According to r²SCAN+U, WAmRa2O6 (Fm-3m, no. 225) has a plasma frequency of 0.78 eV, a rms Fermi velocity of 1.52 ×10⁵ m/s, a resistivity times mean free path of 147 ×10⁻¹⁶ Ω m² and a spin polarisation of current of 100 %.

At the r²SCAN level, AgCo5S8 (F-43m) shows a plasma frequency of 1.73 eV, a rms Fermi velocity of 2.41 ×10⁵ m/s, a resistivity times mean free path of 42.3 ×10⁻¹⁶ Ω m² and a spin polarisation of current of 99 %.

At the r²SCAN level, RuCr (Cmmm, no. 65) shows a plasma frequency of 2.51 eV, a rms Fermi velocity of 2.00 ×10⁵ m/s, a resistivity times mean free path of 17.9 ×10⁻¹⁶ Ω m², a lowest plasma frequency of 2.40 eV, a highest plasma frequency of 2.67 eV and a resistivity times mean free path along best axis of 15.6 ×10⁻¹⁶ Ω m².

At the r²SCAN level, Y4SnGeN (Cmcm) shows a plasma frequency of 2.23 eV, a rms Fermi velocity of 2.53 ×10⁵ m/s, a resistivity times mean free path of 27.8 ×10⁻¹⁶ Ω m², a lowest plasma frequency of 1.97 eV, a highest plasma frequency of 2.40 eV and a resistivity times mean free path along best axis of 24.9 ×10⁻¹⁶ Ω m².